According to r²SCAN, tetragonal In2MgBa5 (I4/mcm, #140) has a formation enthalpy of -0.31 eV per atom.
At the HSE06+D3 level, trigonal Tl6Se2S (P-3, #147) shows a formation enthalpy of -0.36 eV per atom.
According to r²SCAN, monoclinic Ag2RbF7 (C2/c, #15) has a formation enthalpy of -1.62 eV per atom.
According to GGA-PBEsol, orthorhombic TiNiSb2O8 (Cmmm, #65) has a formation enthalpy of -1.79 eV per atom.
According to r2SCAN+U, trigonal Ti2MnGeO6 (P-3, #147) has a formation enthalpy of -2.65 eV per atom.
According to r²SCAN, monoclinic PuHgAc2O8 (P2/m, #10) has a formation enthalpy of -2.47 eV per atom.
At the r2SCAN+rVV10 level, monoclinic Ra2P7I (P21/m, #11) shows a formation enthalpy of -0.85 eV per atom.
According to HSE06, Sc4InAl2N7 (R-3m) has a formation enthalpy of -1.45 eV per atom.
According to r2SCAN+D4, Al2PAs (R-3m) has a formation enthalpy of -0.33 eV per atom.
According to r²SCAN, orthorhombic Y3Se2S (Immm, #71) has a formation enthalpy of -2.09 eV per atom.
According to r2SCAN+rVV10, monoclinic Pb6SeS5 (C2/m, #12) has a formation enthalpy of -0.67 eV per atom.
At the r²SCAN level, Sm3Tb5N8 (R-3m) shows a formation enthalpy of -1.86 eV per atom.